First-principles data

Calculations on Ti3WZn2 [P4/mmm, #123] with DFT-PBEsol yield an energy of formation of -0.17 eV/atom.
Calculations on TaNiSe3 [Ama2, #40] with r2SCAN+rVV10 yield a field gradient Vzz (Ni) of -3.67 ×10²¹ V/m², a field gradient's asymmetry (Ni) of 0.35, a quadrupole coupling size (Ni) of 14.4 MHz, a highest NQR line (Ni) of 7.34 MHz, a field gradient Vzz (Ta) of 9.17 ×10²¹ V/m² and a field gradient's asymmetry (Ta) of 0.68.
With DFT-r2SCAN, we obtain for Zr8Pb5C6 [P-6m2, #187] a volume of 18.5 Å³/atom.
With EAM (force field), we obtain for Zr3Co2Cu [P4/mmm, #123] a lowest optical phonon at the zone centre (negative if imaginary) of 102.6 cm⁻¹.
Calculations on La6FeAg2 [P2_1/c, #14] with DFT-r2SCAN yield a mean Bader charge (La) of 0.81 e, a mean Bader charge (Fe) of -1.46 e and a mean Bader charge (Ag) of -1.69 e.
Calculations on ZrNiGa2 [Cmcm, #63] with DFT-r2SCAN yield a volume of 15.3 Å³/atom.
Calculations on body-centered cubic Sn with DFT-r2SCAN yield an interband ε2 (3 eV) of 5.2 and an interband ε2 (5 eV) of 2.5.
With r2SCAN+rVV10, we obtain for PaICl [C2/m, #12] a sizes of spin moments (with spin-orbit coupling, Pa) of 0.84 μB.
With DFT-PBEsol, we obtain for Zr6GaGe [P-6m2, #187] (remark: doubtful) a density of states within about 0.2 eV of the Fermi level of 0.624 states/eV per atom.
Calculations on FeNbO4 [P2_1/c, #14] with r2SCAN+U yield a bulk modulus of 210 GPa.
With mTASK, we obtain for OsTeSe [Pmn2_1, #31] a mean electron mass of 0.40 m_e.
With DFT-r2SCAN, we obtain for VFe2Rh [P4/mmm, #123] an energy of formation of -0.18 eV/atom.
With r2SCAN+rVV10, we obtain for C13H8AgF3N4O3S2 [P-1, #2] a bulk over shear modulus of 2.69, a longitudinal sound speed of 4.06 km/s, a transverse sound speed of 2.02 km/s, a mean sound speed of 2.27 km/s, a Debye temperature of 304 K and a minimum lattice thermal conductivity of 0.91 W/(m K).
Calculations on Re2Ir3Zn [P4/mmm] with DFT-PBEsol yield an energy of formation of -0.22 eV/atom.
With DFT-r2SCAN, we obtain for Ca4SiSb [P4/mmm, #123] an interband ε2 (3 eV) of 10 and an interband ε2 (5 eV) of 7.7.
Calculations on Al4BNAs4 [R3m, #160] with PBEsol+D3(BJ) (remark: doubtful: it includes the strain energy of another functional's geometry) yield an energy of formation of -0.21 eV/atom.
With DFT-r2SCAN, we obtain for TaNb3Mn8 [P1, #1] a plasma frequency of 1.85 eV, a rms Fermi velocity of 1.59 ×10⁵ m/s, a resistivity times mean free path of 25.3 ×10⁻¹⁶ Ω m², a lowest plasma frequency of 1.62 eV, a highest plasma frequency of 2.22 eV and a resistivity times mean free path along best axis of 19.5 ×10⁻¹⁶ Ω m².
With DFT-PBEsol, we obtain for a (001)-oriented surface of CrRh2 [I4_1/amd, #141] (slab thickness = 16.9 Å) a mean distance to the nearest neighbour of 2.606 Å, a distance between the film's outermost nuclei of 15.04 Å and a shortest distance between two atoms of 2.586 Å.
With DFT (LDA), we obtain for Pd2TeSeS2 [P2_1, #4] (superlattice period 2 + 2) (remark: doubtful: it includes the strain energy of another functional's geometry) an energy of formation of -0.27 eV/atom.
With DFT-PBEsol, we obtain for Cd2Hg2STe3 [P3m1, #156] (-0.5% equibiaxial strain in (0001)) an energy relative to the unstrained cell of 0.371 meV/atom and a mean in-plane stress, positive in tension of -0.374 GPa.
With MACE-MPA-0+D3(BJ) (machine-learned potential), we obtain for Cs2NaTa3O9 [P-3m1] a shear modulus (Hill average) of 111.7 GPa, a Young's modulus (Hill average) of 277.3 GPa, an elastic constant C11 of 328.3 GPa, an elastic constant C12 of 101.5 GPa, an elastic constant C13 of 110.3 GPa and an elastic constant C33 of 308.3 GPa.
With DFT-r2SCAN, we obtain for Ca3Ce2ThN6 [C2/m, #12] a hole mass (along b) of 2.1 m_e, a hole mass (at 11° from the normal to the ab plane) of 3.4 m_e and a hole mass (at 11° from a) of 8.6 m_e.
Calculations on an arsenic interstitial (As_i) in ferroelectric orthorhombic HfO2 with r2SCAN with HSE06 band edges yield a transition level above valence band (+5/+3) of 1.88 eV, a transition level below conduction band (+5/+3) of 4.21 eV, a transition level above valence band (+3/+1) of 2.97 eV, a transition level below conduction band (+3/+1) of 3.12 eV, a transition level above valence band (+1/-1) of 3.60 eV and a transition level below conduction band (+1/-1) of 2.48 eV.
Calculations on Zn(SCN)2 [C2/m, #12] with DFT-r2SCAN yield a bulk modulus of 18 GPa.